Simulation summary

With r²SCAN, we obtain for intermetallic Ba$_{2}$Sr in P$\bar{3}$m1, no. 164 a formation energy from the elements of -0.01 eV per atom. With r2SCAN+U and HSE06, we obtain for vanadium(IV) oxide in C2/c, no. 15 a vibrational frequency with the highest IR intensity of 565 cm-1, an IR intensity of the most intense mode of 561 km/mol, a total infrared absorption intensity of 4589 km/mol and a largest ω$_{LO}$ among the polar modes of 875 cm-1.